Calculated properties

formula, space group, case, method, result
tetragonal Eu2OP2Sr2, I4/mmm, 151Eu Mössbauer spectrum, r2SCAN+rVV10, isomer shift against EuF3 (Eu) -8.2 mm/s; quadrupole coupling (Eu) -35.09 mm/s; field gradient Vzz (Eu) -27.9 ×10²¹ V/m²; field gradient's asymmetry (Eu) 0.04
monoclinic CH4EuNaO7P2, P21/c, 151Eu Mössbauer spectrum, r2SCAN+rVV10, isomer shift against EuF3 (Eu) 1.2 mm/s